{"formula": "Ga3VO7", "sg": "R3m", "xc": "r2SCAN, harmonic", "ratio of the lowest phonon gap's upper edge to its lower (1 if there is no gap) by r2SCAN": 1.03, "zero-point energy by r2SCAN [meV per atom]": 74.0, "vibrational entropy at 298 K by r2SCAN [J/(mol K)]": 207}
{"formula": "rocksaline MgWN2", "xc": "r2SCAN, harmonic", "ratio of the lowest phonon gap's upper edge to its lower (1 if there is no gap) by r2SCAN": 1.2, "zero-point energy by r2SCAN [meV per atom]": 82.8, "vibrational entropy at 298 K by r2SCAN [J/(mol K)]": 54.0}